{"formula": "spinel Ho₂CdS₄", "case": "300 K", "xc": "r2SCAN+rVV10", "third-order force as a percentage of the second-order force for classical thermal displacements": 20, "Γ_4ph as a percentage of Γ_total for heat-carrying phonons": 11, "tunnelling contribution as a percentage of thermal conductivity": 3}
{"formula": "La₂AlSn", "sg": "Amm2", "xc": "DFT (r2SCAN)", "EFG tensor eigenvalue Vzz for Al [×10²¹ V/m²]": 1.63, "asymmetry parameter of the electric field gradient at Al": 0.92, "unsigned quadrupole coupling constant (QCC) of Al [MHz]": 5.77, "position of the highest-frequency peak in the aluminum NQR spectrum [MHz]": 1.55, "EFG tensor eigenvalue Vzz for Sn [×10²¹ V/m²]": -7.35, "asymmetry parameter of the electric field gradient at Sn": 0.73}
{"formula": "AgMgGaSe3", "sg": "Cm", "case": "V on Mg's site", "xc": "r2SCAN+rVV10 with HSE06 band edges", "number of unpaired electrons in the +1 charge state": 2, "number of unpaired electrons in the 0 charge state": 3}
{"formula": "C₁₀H₇N₃O₅Zn", "sg": "Cc", "xc": "r2SCAN+rVV10", "E_hull [meV per atom]": 206, "cohesion energy [eV per atom]": 5.20, "ρ_calc [g/cm³]": 2.13}
{"formula": "AgCd₂GaS₄", "sg": "Pmn2₁", "xc": "DFT (r2SCAN)", "average electron effective mass [m_0]": 0.18}
{"formula": "ZrPd₂Pt(010) surface", "sg": "Cmcm", "xc": "DFT (r2SCAN)", "E_surf [J m⁻²]": 2.03}
{"formula": "Sc₂Co₃Pd", "sg": "P6₃/mmc", "xc": "r2SCAN + SOC", "orbital moment per Co atom (M ∥ c) [μ_B]": 0.062, "orbital moment per Pd atom (M ∥ c) [μ_B]": 0.005, "orbital magnetic moment of cobalt with spins along the a axis [μ_B]": 0.060}
{"formula": "Ba₂Rh₂Zn", "sg": "R3̄m", "xc": "DFT (PBEsol)", "density of states within about 0.2 eV of the Fermi energy [states/eV per atom]": 0.956}